According to PBEsol, monoclinic Ag2Au6BiSb [C2] has an average distance from the Bi site to its 12 nearest neighbors of 3.020 Å.